Computed values

[PET-OMAD-S (machine-learned potential)] Cd3PbS3Te (P3m1): volume of the conventional unit cell (Z = 1) = 234.4 Å³